{"compound": "BaNiZnF6", "space_group": "P312", "method": "DFT (PBEsol)", "conventional cell volume (Z = 1) [Å³]": 136.0, "volume per atom [Å³]": 15.11}
{"compound": "monoclinic PtCo2NiB4", "space_group": "Pm", "method": "DFT (PBEsol)", "cell volume V [Å³]": 67.38, "number of atoms in the cell": 8}
{"compound": "tetragonal Mg2TeSe", "space_group": "P4/mmm", "method": "DFT (r2SCAN)", "volume of the unit cell [Å³]": 94.13, "number of formula units Z": 1, "volume per atom [Å³]": 23.53}
{"compound": "monoclinic SnCl2", "space_group": "Pm", "method": "r2SCAN+rVV10", "cell volume V [Å³]": 234.1, "number of atoms in the cell": 9}
{"compound": "BaB2C6", "space_group": "Cm", "method": "DFT (r2SCAN)", "cell volume (18 atoms) [Å³]": 241.9}
{"compound": "Cs2SnH6", "space_group": "Fm-3m", "method": "r2SCAN+SOC", "cell volume V (Z = 4) [Å³]": 715.1}
{"compound": "β-TaRu", "method": "MS2", "cell volume V [Å³]": 31.07, "number of atoms in the cell": 2, "volume per atom [Å³]": 15.53}
{"compound": "AgBeAlSe3", "space_group": "P21", "method": "r2SCAN+rVV10", "cell volume V [Å³]": 259.9, "number of atoms in the cell": 12}
{"compound": "orthorhombic SiC", "space_group": "Imm2", "method": "DFT (r2SCAN)", "unit cell volume [Å³]": 90.64, "number of formula units Z": 4}
{"compound": "tetragonal K2CdO2", "space_group": "I4/mmm", "method": "DFT (LDA)", "conventional cell volume (10 atoms) [Å³]": 192.9, "volume per atom [Å³]": 19.29}
{"compound": "monoclinic NaGaSTe", "space_group": "Cc", "method": "r2SCAN+SOC", "unit cell volume [Å³]": 443.2, "number of formula units Z": 4, "volume per atom [Å³]": 27.70}
{"compound": "monoclinic Sr4Ni3PdIn4", "space_group": "Pm", "method": "SevenNet-l3i5 (machine-learned potential)", "unit-cell volume (Z = 1) [Å³]": 292.6}
{"compound": "orthorhombic Rb2CO3", "space_group": "Pnma", "method": "DFT (r2SCAN)", "unit cell volume [Å³]": 426.0, "number of formula units Z": 4}
{"compound": "tetragonal Ca2La4Sn2CN", "space_group": "I4/mmm", "method": "r2SCAN+rVV10", "volume of the conventional unit cell [Å³]": 526.5, "number of formula units Z": 2}
{"compound": "monoclinic W2MoGeSi5", "space_group": "Cm", "method": "DFT (PBE)", "volume of the unit cell [Å³]": 250.8, "number of atoms in the cell": 18}
{"compound": "monoclinic CdHg2In3Sb3S3", "space_group": "Cm", "method": "DFT (PBEsol)", "conventional cell volume (24 atoms) [Å³]": 721.7, "volume per atom [Å³]": 30.07}
{"compound": "rhombohedral ZnIrCl6", "space_group": "R-3", "method": "SevenNet-l3i5 (machine-learned potential)", "volume of the unit cell (hexagonal axes, Z = 3) [Å³]": 513.9}
{"compound": "anhydrite (CaSO4)", "method": "DFT (r2SCAN)", "unit cell volume [Å³]": 304.5, "number of atoms in the cell": 24}
{"compound": "tetragonal Co5Ir4", "space_group": "I4/mmm", "method": "DFT (r2SCAN)", "cell volume (18 atoms) [Å³]": 224.5, "volume per atom [Å³]": 12.47}
{"compound": "cubic MgAg2In", "space_group": "Fm-3m", "method": "DFT (PBEsol)", "cell volume V (Z = 4) [Å³]": 295.3}
{"compound": "monoclinic Tb2SnSe4", "space_group": "P2/m", "method": "hybrid DFT (HSE06)", "unit cell volume [Å³]": 205.3, "number of atoms in the cell": 7}
{"compound": "GaIn3O6", "space_group": "Cm", "method": "DFT (PBE)", "volume of the conventional unit cell (20 atoms) [Å³]": 273.0}
{"compound": "tetragonal Li2Ba(O2)2", "space_group": "I-42d", "method": "DFT (r2SCAN)", "volume of the conventional unit cell (28 atoms) [Å³]": 378.8}
{"compound": "Zn19Hf3Zr16NbN40", "space_group": "Cm", "method": "DFT (r2SCAN)", "unit cell volume [Å³]": 1950, "number of formula units Z": 2}
{"compound": "InGa5PAs5", "space_group": "Cm", "method": "GFN1-xTB (tight binding)", "volume of the unit cell (Z = 2) [Å³]": 573.8}
{"compound": "Sr2Mg4BiSb3", "space_group": "Amm2", "method": "PBEsol+D3(BJ)", "conventional cell volume (Z = 2) [Å³]": 546.7}
{"compound": "rhombohedral Sr3Ga2O6", "space_group": "R3", "method": "DFT (r2SCAN)", "unit cell volume (hexagonal axes, Z = 9) [Å³]": 1612, "volume per atom [Å³]": 16.28}
{"compound": "hexagonal GeC", "space_group": "P6_3/mmc", "method": "GFN1-xTB (tight binding)", "remark": "doubtful: it relaxed to a cell whose proportions differ from the given one's by over 8%", "unit cell volume (Z = 2) [Å³]": 76.78}
{"compound": "triclinic PtIrBr7", "space_group": "P-1", "method": "r2SCAN+rVV10", "unit cell volume [Å³]": 479.5, "number of atoms in the cell": 18}
{"compound": "tetragonal Zn2CdHgS4", "space_group": "P-42m", "method": "PET-OMat-S (machine-learned potential)", "cell volume V [Å³]": 185.5, "number of atoms in the cell": 8}
{"compound": "SrCuCl4", "space_group": "I4/mcm", "method": "DFT (PBEsol)", "unit-cell volume (Z = 4) [Å³]": 579.4}
{"compound": "tetragonal Ni5SbAs", "space_group": "P4/mmm", "method": "DFT (r2SCAN)", "volume of the conventional unit cell (Z = 1) [Å³]": 89.74, "volume per atom [Å³]": 12.82}